{"compound": "sodium calcium lanthanum fluoride (NaCaLaF6)", "space_group": "P3", "method": "r²SCAN", "energy above hull [meV/atom]": 1, "cohesive energy [eV/atom]": 5.45, "density [g/cm³]": 4.40}
{"compound": "scandium titanium nitride (Sc5TiN6)", "space_group": "C2/m", "method": "r²SCAN", "elastic constant (C46) [GPa]": -6.3}
{"compound": "potassium cobalt chloride (KCoCl3)", "space_group": "P63/mmc", "system": "(10-10)-oriented surface, 11.8 Å film", "method": "SCAN+rVV10", "surface electron affinity [eV]": 3.9}
{"compound": "Mg-Ru compound Mg5Ru", "space_group": "C2/m", "method": "r²SCAN", "elastic constant (C11) [GPa]": 82.9, "elastic constant (C12) [GPa]": 46.1, "elastic constant (C13) [GPa]": 23.0, "elastic constant (C22) [GPa]": 101, "elastic constant (C23) [GPa]": 45.9, "elastic constant (C33) [GPa]": 78.4}
{"compound": "hafnium zirconium oxide (HfZrO4)", "space_group": "I-4m2", "system": "-0.75% biaxial strain in the (001) plane", "method": "PET-MAD-S 1.6 (machine-learned potential)", "energy relative to the unstrained cell [meV/atom]": 1.324, "mean in-plane stress, positive in tension [GPa]": -1.988}
{"compound": "magnesium zinc oxide (MgZn3O4)", "space_group": "Cm", "method": "r2SCAN+rVV10", "lattice thermal conductivity along a at 300 K by the Boltzmann equation in r2SCAN [W/(m K)]": 26.51, "lattice thermal conductivity along b at 300 K by the Boltzmann equation in r2SCAN [W/(m K)]": 31.41, "lattice thermal conductivity along c at 300 K by the Boltzmann equation in r2SCAN [W/(m K)]": 25.63, "free path beyond which half of the heat is carried at 300 K by the Boltzmann equation in r2SCAN [nm]": 98.4, "mean lattice thermal conductivity with one isotope of each element at 300 K by the Boltzmann equation in r2SCAN [W/(m K)]": 30.21, "share of the heat-carrying phonons' scattering that is by four-phonon collisions at 300 K by the Boltzmann equation in r2SCAN [%]": 8.8}
{"compound": "calcium cadmium arsenide (Ca2CdAs2)", "space_group": "Cmc21", "system": "temperature: 300", "method": "HSE06+D3", "lattice thermal conductivity in its best direction at 300 K by the Boltzmann equation in HSE06 [W/(m K)]": 2.29, "mean lattice thermal conductivity with one isotope of each element at 300 K by the Boltzmann equation in HSE06 [W/(m K)]": 1.68, "share of the heat-carrying phonons' scattering that is by four-phonon collisions at 300 K by the Boltzmann equation in HSE06 [%]": 14.0, "free path beyond which half of the heat is carried at 300 K by the Boltzmann equation in HSE06 [nm]": 29.6, "lattice thermal conductivity along a at 300 K by the Boltzmann equation in HSE06 [W/(m K)]": 2.29, "lattice thermal conductivity along b at 300 K by the Boltzmann equation in HSE06 [W/(m K)]": 1.36}
{"compound": "Mg-Pd-In compound MgPd3In2", "space_group": "P-3m1", "method": "r²SCAN", "bulk modulus [GPa]": 126}